formula & symmetry & system & method & remark & result \\
\hline
Ba$_{4}$Re$_{6}$O$_{19}$ & I23 & - & a learned potential, quasi-harmonic to first order, on a structure that the potential relaxed and DFT didn't & - & direction-averaged linear CTE at 300 K (MLIP) 5.6 10⁻⁶/K; mean linear thermal expansion coefficient from 300 to 1000 K predicted by a machine-learning potential 6.6 10⁻⁶/K; MLIP-predicted mode-averaged Gruneisen parameter at T = 300 K 0.95; (∂P/∂T)_V at 300 K from a machine-learned interatomic potential 2.15 MPa/K; lattice thermal expansion coefficient (1/a)(da/dT) at 300 K with an ML potential 5.6 10⁻⁶/K; α$_{b}$ (300 K, MLIP) 5.6 10⁻⁶/K \\
Zn2GeSiAs4 & I-42m & at 600 K & r2SCAN & - & lattice thermal conductivity κ$_{L}$ 10 W/(m K); phonon thermal conductivity of the isotopically pure crystal 10 W/(m K); κ$_{L}$ at 100 nm grain size 5.2 W/(m K); lattice heat diffusivity 5.5 mm²/s; C$_{V}$/V 1.85 MJ/(m³ K); anharmonic phonon linewidth as a percentage of phonon frequency (weighted by heat capacity) 1.5 \\
Ba4N5Pu & No. 79 & - & r2SCAN & - & conduction-band density-of-states effective mass 14 m_0; 300 K effective density of conduction-band states N$_{C}$ 1.3e+21 cm⁻³; energy of the next same-spin conduction band above the lowest conduction band 0.12 eV; hole mass 1.1 m_0; hole DOS effective mass 3.3 m_0; effective valence band density of states (300 K) 1.5e+20 cm⁻³ \\
Lu$_{2}$NbVO$_{8}$ & C2 & at 4.5 GPa & PBEsol & doubtful & extinction coefficient k at 193 nm 1.150 \\
ScCrPt$_{6}$ & P4/mmm & - & r2SCAN & - & elastic stiffness constant C$_{11}$ 320 GPa; elastic stiffness constant C$_{12}$ 184 GPa; elastic stiffness constant C$_{13}$ 172 GPa; elastic stiffness constant C$_{33}$ 327 GPa; elastic stiffness constant C$_{44}$ 110 GPa; elastic stiffness constant C$_{66}$ 123 GPa \\
RhPdZnAl & P4mm & on the lattice of RhPdZnGa & WC & - & DOS near E$_{F}$ (about ±0.2 eV) 0.311 states/eV per atom; Fermi velocity averaged over the Fermi surface 5.865 10⁵ m/s \\
AgCuInGaTe$_{4}$ & I$\bar{4}$ & - & r2SCANh & - & computed energy gap 1.11 eV \\
Ga3Sn(BO3)4 & R32 & - & r2SCAN & - & magnetic moment 0.00 μB/atom \\